* BiCd2O6P (Cmc21, no. 36): r²SCAN energy separation between the two highest valence bands 0.03 eV
* ZnYPO (P4/nmm, no. 129): r²SCAN energy separation between the two highest valence bands 0.00 eV
* C11H15NO (P-1, no. 2): r2SCAN+rVV10 energy separation between the two highest valence bands 0.01 eV
* V5Na3O14 (P31m, no. 157): r²SCAN energy separation between the two highest valence bands 0.00 eV